Q: What does HSE06 give for SrCuF4 (space group I4/mcm, #140) (remark: the magnetic order is undecided)?
A: The magnetic moment per formula unit is 0.00 μB.

Task: estimate the r2SCAN+rVV10 result for CsFeBr4 (space group P-1, #2).
Answer: total magnetization per formula unit 0.00 μ_B

Task: estimate the HSE06 result for Sr3Ru2O7 (space group I4/mmm).
Answer: net moment 4.00 μB/formula unit

Task: estimate the PBE result for Na2VF6 (space group P-31m, #162).
Answer: magnetic moment per formula unit 1.00 μB

Q: What does r2SCAN+U give for Ni5O8 (space group Imm2, #44)?
A: The total moment μ_tot is 0.00 μB per formula unit.

Task: estimate the r²SCAN result for K3CuC4 (space group Ibam, #72).
Answer: magnetic moment per formula unit 0.00 μB

Task: estimate the r2SCAN+U result for CaLaFeWO6 (space group P2_1, #4).
Answer: magnetic moment per formula unit 0.00 μB

Q: What does PBE0 give for BaCaSiO4 (space group P212121)?
A: The total moment μ_tot is 0.00 μB per formula unit.

Task: estimate the r²SCAN result for La3CoNi (space group C2/m, #12).
Answer: total moment μ_tot 0.44 μB per formula unit

Q: What does r2SCAN+rVV10 give for MgGeAs2 (space group I-42d)?
A: The total spin moment is 0.00 μB/formula unit.

Q: What does r²SCAN give for Y2NbBe4S (space group R-3m, #166)?
A: The magnetic moment is 0.00 μB/formula unit.

Task: estimate the r²SCAN result for GeSiO4 (space group I-4, #82).
Answer: magnetic moment per formula unit 0.00 μB

Task: estimate the PBEsol result for MgVN2 (space group R-3m).
Answer: magnetic moment 0.15 μB/formula unit

Task: estimate the r2SCAN+rVV10 result for K2CdSiSe4 (space group Pca2_1, #29).
Answer: total magnetic moment per formula unit 0.00 μB

Q: What does PBEsol+SOC give for MnPtCu2 (space group I4/mmm, #139)?
A: The net magnetic moment is 4.07 μB/formula unit.

Task: estimate the r2SCAN+rVV10 result for ZnSnSbAs (space group R3m, #160).
Answer: magnetic moment 0.00 μB/formula unit

Q: What does HSE06 give for Cu2ZnGeTeS3 (space group P1, #1)?
A: The total spin moment per formula unit is 0.00 μB.

Q: What does PBEsol give for Ba2TiRuO6 (space group Fm-3m, #225) (remark: doubtful: two programs disagree under PBEsol)?
A: The total magnetic moment is 1.99 μB/formula unit.

Q: What does r2SCAN+rVV10 give for AgZn2InS4 (space group I-4, #82)?
A: The magnetic moment per formula unit is 0.00 μB.

Task: estimate the PBEsol result for Fe2CoNiGe8 (space group Immm, #71) (remark: another spin order may be lower).
Answer: magnetic moment 1.20 μB per formula unit

Q: What does HSE06 give for CsHgBO3 (space group P213)?
A: The net magnetic moment is 0.00 μB/formula unit.

Task: estimate the r²SCAN result for BPH (space group R3m, #160).
Answer: total spin moment 0.00 μB/formula unit

Task: estimate the r²SCAN result for Sc3TiCo16Au4 (space group P-43m, #215) (remark: doubtful; another spin order may be lower).
Answer: magnetic moment per formula unit 24.06 μB

Task: estimate the r²SCAN result for Ta17Se3S4 (space group C2/m, #12).
Answer: total spin moment 0.00 μB per formula unit

Q: What does r2SCAN+rVV10 give for K4Zn3In2Sb3 (space group P3m1, #156)?
A: The total spin moment per formula unit is 0.00 μB.

Q: What does r2SCAN+U give for Pb2ZnCoO6 (space group R3, #146)?
A: The total magnetic moment per formula unit is 0.00 μB.

Task: estimate the r²SCAN result for Li2MgSi (space group P-43m, #215).
Answer: total spin moment 0.00 μB per formula unit

Task: estimate the PBEsol result for Ca3WO6 (space group R-3, #148).
Answer: magnetic moment per formula unit 0.00 μB

Task: estimate the r²SCAN result for ErIrSn (space group P-62m, #189) (remark: 4f moments left out).
Answer: total spin moment per formula unit 0.00 μB

Q: What does r²SCAN give for Fe3RhN (space group Pm-3m, #221)?
A: The magnetic moment per formula unit is 9.59 μB.

Q: What does r2SCAN+rVV10 give for CoBrF (space group Pmn21)?
A: The total magnetization per formula unit is 0.00 μ_B.

Q: What does r²SCAN give for Ni3GeBiS2 (space group R-3m, #166)?
A: The total magnetic moment is 0.00 μB per formula unit.